Calculated properties

r2SCAN+rVV10 gives C10H20O2 (P21) a shortest H–O distance of 0.99 Å and a shortest C–H distance of 1.09 Å.
r2SCAN+U predicts that MnNbO3 (P-1) has a shortest Nb–O distance of 1.93 Å and a shortest Mn–O distance of 2.08 Å.
DFT-r2SCAN gives Pt7ScBa2As3 (I-4m2) a bulk modulus K of 123 GPa.
When Ca3MnN3 (phase not stated) is measured, the Néel temperature is 85 K. DFT-r2SCAN gives Ca3MnN3 (Cmcm) an antiferromagnetic ordering temperature of 77 K, a magnetic transition temperature from mean-field theory (MFT) of 106 K, a θCW of -129 K, a magnon bandwidth W of 32 meV and a maximum spin-wave velocity of 18 km/s.
r2SCAN+rVV10 predicts that InAsSe (Pnma) (at 300 K) has a lattice contribution to the thermal conductivity along a within one grain of size 100 nm of 2.3 W/mK, a κL along b in a single 100 nm grain of 6.7 W/mK and a lattice thermal conductivity κL of an individual 100 nm crystallite along the c axis of 0.59 W/mK.
DFT-r2SCAN predicts that Ba2Cu15Zn2 (R-3m) has a zz component of the Ba electric-field-gradient tensor in its principal axis system of 8.17 ×10²¹ V/m², a (Vxx − Vyy)/Vzz at the Ba site of 0.00, an absolute value of the nuclear quadrupole coupling constant of barium of 46.6 MHz, a highest pure quadrupole resonance frequency of barium of 23.3 MHz, a zz component of the Zn electric-field-gradient tensor in its principal axis system of 2.38 ×10²¹ V/m² and a (Vxx − Vyy)/Vzz at the Zn site of 0.00.
DFT-r2SCAN predicts that La3Cu2Sn2 (Immm) has a La 5d electron count per atom (filled states) of 2.1, a centroid of the occupied La 5d PDOS (EF = 0) of -1.69 eV, a La 4f electron count per atom (filled states) of 0.1, a centroid of the occupied La 4f PDOS (EF = 0) of -1.27 eV, a Cu 3d electron count per atom (filled states) of 9.7 and a centroid of the occupied Cu 3d PDOS (EF = 0) of -2.95 eV.
DFT-r2SCAN predicts that Ba2Sr(BO3)2 (C2/m) has a u_rms(B) along a at 298 K of 0.080 Å, a b-axis RMS displacement of B at 298 K of 0.084 Å, a u_rms of B along c at 298 K of 0.091 Å, a u_rms(O) along a at 298 K of 0.096 Å, a b-axis RMS displacement of O at 298 K of 0.096 Å and a u_rms of O along c at 298 K of 0.129 Å.
r2SCAN+rVV10 gives AuAgS2 (C2/m) (at 300 K) an ω at 50% κph accumulation of 62 cm⁻¹ and an ω at 90% κph accumulation of 222 cm⁻¹.
DFT-r2SCAN gives SnNi4As3 (Cmcm) a volume per atom of 15 Å³ per atom.
DFT-r2SCAN gives Sn4Au2Y3 (C2/m) a C44 of 19.3 GPa, a C55 of 28.6 GPa, a C66 of 53.1 GPa, a C15 of -10.8 GPa, a C25 of -8.4 GPa and a C35 of -29.2 GPa.
r2SCAN+rVV10 gives K2PtTeS (Imm2) a zz component of the K electric-field-gradient tensor in its principal axis system of 1.05 ×10²¹ V/m², a (Vxx − Vyy)/Vzz at the K site of 0.74, an absolute value of the nuclear quadrupole coupling constant of potassium of 1.54 MHz, a highest pure quadrupole resonance frequency of potassium of 0.836 MHz, a zz component of the Te electric-field-gradient tensor in its principal axis system of -35.0 ×10²¹ V/m² and a (Vxx − Vyy)/Vzz at the Te site of 0.33.
mTASK gives the (11-20) surface of Al5PAsSb3 (R3m) (6.3 Å film) a conduction band minimum below the vacuum level of 4.5 eV.
DFT-r2SCAN predicts that Pd3AgAu12 (P4/mmm) has a Fermi-level density of states of 0.35 per eV per atom.
DFT-PBEsol gives In2SeMoO8 (Cmmm) (remark: doubtful) a lowest zone-centre optic mode frequency (negative when imaginary) of -481.1 cm⁻¹.
DFT-r2SCAN gives TiZn2ON2 (P63mc) a total magnetic moment per atom of 0.0 μB per atom.
r2SCAN+rVV10 gives Rb3Ac2BiSe6 (C2/m) a hole effective mass along b of 2.1 m_0, a hole effective mass at 2° from the a axis of 2.1 m_0 and a hole effective mass mh* at 2° from the (001) normal of 19 m_0.
HSE06 with spin–orbit coupling gives ScCuTe2 (C2/m) an intrinsic Seebeck coefficient along the direction of highest electrical conductivity at 300 K of 646 μV K⁻¹, an intrinsic Seebeck coefficient along the direction of highest electrical conductivity at 600 K of -41 μV K⁻¹, an intrinsic Seebeck coefficient along the direction of highest electrical conductivity at 900 K of -43 μV K⁻¹, a Seebeck coeff. (intrinsic, 2nd most conductive direction, 300 K) of -114 μV K⁻¹, a Seebeck coeff. (intrinsic, 2nd most conductive direction, 600 K) of 375 μV K⁻¹ and a Seebeck coeff. (intrinsic, 2nd most conductive direction, 900 K) of 84 μV K⁻¹.
DFT-r2SCAN gives the (0001) Al5Ba4 surface (P63/mmc) (terminated by Ba over Al) a workfunction of 2.1 eV.
DFT-r2SCAN predicts that the (107) Cr2Ti surface (I4/mmm) has a γ_surf of 2.2 J/m2.
r2SCAN+D3(BJ)-ATM gives Zn3Cd3S2Se4 (P3m1) (+1.6% uniaxial strain along [1-100]) a volume per atom of 24 Å³ per atom.
DFT-r2SCAN gives Ag3GeSe2S2 (C2) a u_rms(Se) along a at 298 K of 0.153 Å, a b-axis RMS displacement of Se at 298 K of 0.146 Å, a u_rms of Se along c at 298 K of 0.146 Å, a u_rms(S) along a at 298 K of 0.140 Å, a b-axis RMS displacement of S at 298 K of 0.145 Å and a u_rms of S along c at 298 K of 0.143 Å.
r2SCAN+rVV10 predicts that Ce3LiNa4Se8 (R-3m) has a zz component of the Li electric-field-gradient tensor in its principal axis system of 0.02 ×10²¹ V/m².
SevenNet-l3i5 (machine-learned potential) gives AlAu6La2 (P-3m1) a c44 of 26.45 GPa, a VRH Poisson's ratio of 0.401, an isotropic aggregate VP of 3.071 km/s, a transverse wave speed cT in a polycrystalline solid of 1.250 km/s and a Debye temperature ΘD from the average sound velocity of 150.4 K.